DFT results

Compound  Symmetry  Functional  Result
cubic perovskite CaTlF$_3$  -  DFT-PBEsol  volume of the conventional unit cell 86.85 Å³; number of atoms in the cell 5; volume per atom 17.37 Å³
Sn$_4$RuLi  I4/mcm  DFT-PBE  volume of the conventional unit cell (24 atoms) 508.8 Å³
AlMn$_4$GeC$_2$  P$\bar{6}$m2  DFT-r2SCAN  volume of the conventional unit cell 89.36 Å³; number of atoms in the cell 8
SrCd2H6  C2/m  DFT-PBEsol  volume of the conventional unit cell 284.6 Å³; number of atoms in the cell 18
Al$_9$Ni$_3$La  R32  DFT-r2SCAN  volume of the conventional unit cell (hexagonal axes) 1287 Å³; number of atoms in the cell 78
TiZr$_2$Si$_3$O$_{12}$  P2  PBE+U  volume of the conventional unit cell 297.9 Å³; number of atoms in the cell 18; volume per atom 16.55 Å³
cubic platinum dibismuthide  -  DFT (LDA)  volume of the conventional unit cell 295.4 Å³; number of formula units Z 4; volume per atom 24.61 Å³
otavite (cadmium carbonate)  -  DFT-r2SCAN  volume of the conventional unit cell (hexagonal axes) 344.9 Å³; number of formula units Z 6